Computed values

## Tl2YPuS4 (space group P2/m)
r²SCAN+rVV10 results
mean Tl Bader volume: 29.8 Å3
mean Y Bader volume: 14.6 Å3
mean Pu Bader volume: 20.4 Å3
mean S Bader volume: 29.0 Å3